Calculated properties

Task: estimate the r2SCAN+rVV10 result for PdGeTe$_{4}$ [P2/m, #10].
Answer: resistivity times mean free path along worst axis 15.9 ×10⁻¹⁶ Ω m²

Task: estimate the r2SCAN result for Rh$_{5}$Te$_{8}$ [P$\bar{3}$m1, #164].
Answer: resistivity times mean free path along worst axis 22.5 ×10⁻¹⁶ Ω m²

Task: estimate the r2SCAN result for TiFeSb [Pnma, #62].
Answer: resistivity times mean free path along worst axis 54.0 ×10⁻¹⁶ Ω m²

Task: estimate the r2SCAN result for MoRhPt$_{2}$ [I$\bar{4}$m2, #119].
Answer: resistivity times mean free path along worst axis 9.21 ×10⁻¹⁶ Ω m²

Task: estimate the r2SCAN result for Ta$_{3}$V$_{3}$Pt$_{2}$ [Pmm2, #25].
Answer: resistivity times mean free path along worst axis 25.3 ×10⁻¹⁶ Ω m² and spin polarisation of current -9 %

Task: estimate the r2SCAN result for ZrTiCN [R3m, #160].
Answer: resistivity times mean free path along worst axis 10.3 ×10⁻¹⁶ Ω m²

Q: What does r2SCAN give for MgNiP [P-62m]?
A: The resistivity times mean free path along worst axis is 23.4 ×10⁻¹⁶ Ω m².

Q: What does r2SCAN give for Sc$_{2}$CrAuC [P4/mmm, #123]?
A: The resistivity times mean free path along worst axis is 26.4 ×10⁻¹⁶ Ω m² and the spin polarisation of current is 7 %.

Q: What does r2SCAN give for LaRu$_{2}$C$_{2}$ [Fddd, #70]?
A: The resistivity times mean free path along worst axis is 26.5 ×10⁻¹⁶ Ω m².

Q: What does r2SCAN give for Hf6MoZn5 [Cmmm]?
A: The resistivity times mean free path along worst axis is 31.8 ×10⁻¹⁶ Ω m².

Q: What does r2SCAN give for Zr$_{2}$Se [Pnnm, #58]?
A: The resistivity times mean free path along worst axis is 48.6 ×10⁻¹⁶ Ω m².

Q: What does r2SCAN give for Hf5Co4Pt [P4/mmm]?
A: The resistivity times mean free path along worst axis is 106 ×10⁻¹⁶ Ω m².

Task: estimate the r2SCAN result for Mg$_{4}$NiAg$_{2}$ [R$\bar{3}$m, #166].
Answer: resistivity times mean free path along worst axis 16.0 ×10⁻¹⁶ Ω m²

Q: What does r2SCAN+rVV10 give for BaCa3Ni [Pmn21]?
A: The resistivity times mean free path along worst axis is 61.1 ×10⁻¹⁶ Ω m².

Task: estimate the r2SCAN result for Y$_{3}$Rh$_{8}$Zn [R3m, #160].
Answer: resistivity times mean free path along worst axis 20.0 ×10⁻¹⁶ Ω m²

Q: What does r2SCAN give for YbYAgS$_{3}$ [C2/m, #12]?
A: The resistivity times mean free path along worst axis is 385 ×10⁻¹⁶ Ω m².

Q: What does r2SCAN+rVV10 give for Y$_{5}$ZrBi$_{6}$ [C2/m, #12]?
A: The resistivity times mean free path along worst axis is 41.0 ×10⁻¹⁶ Ω m².

Task: estimate the r2SCAN result for BaInGa2 [Pnma].
Answer: resistivity times mean free path along worst axis 53.8 ×10⁻¹⁶ Ω m²

Q: What does r2SCAN give for Ta$_{2}$CoRh [P4/mmm, #123]?
A: The resistivity times mean free path along worst axis is 18.6 ×10⁻¹⁶ Ω m².

Q: What does r2SCAN give for Y2CuAl3 [P63/mmc]?
A: The resistivity times mean free path along worst axis is 17.9 ×10⁻¹⁶ Ω m².

Task: estimate the r2SCAN result for Mg3Au4Zn [P4/mmm].
Answer: resistivity times mean free path along worst axis 11.9 ×10⁻¹⁶ Ω m²

Q: What does r2SCAN give for Sc$_{3}$Zr$_{3}$MnAs$_{2}$ [P$\bar{6}$2m, #189]?
A: The resistivity times mean free path along worst axis is 46.0 ×10⁻¹⁶ Ω m².

Task: estimate the r2SCAN+rVV10 result for Au$_{2}$P$_{2}$S$_{6}$ [C2/m, #12].
Answer: resistivity times mean free path along worst axis 660 ×10⁻¹⁶ Ω m²

Task: estimate the r2SCAN result for Y$_{2}$Co$_{2}$Si$_{2}$C [C2/m, #12].
Answer: resistivity times mean free path along worst axis 32.3 ×10⁻¹⁶ Ω m²